Calculated properties

1. LaBaNO in Pca2₁: vdW-DF-cx (remark: doubtful: it includes the strain energy of another functional's geometry) E_form -2.17 eV atom⁻¹
2. In₃AgMg₁₂ in P4/mmm: r2SCAN meta-GGA E_form -0.10 eV atom⁻¹
3. CuLa₂Si in Amm2: r2SCAN+SOC E_form -0.50 eV atom⁻¹
4. Ga₄In₃P₆As in Cm: HSE06 hybrid DFT (remark: doubtful: it includes the strain energy of another functional's geometry) E_form -0.41 eV atom⁻¹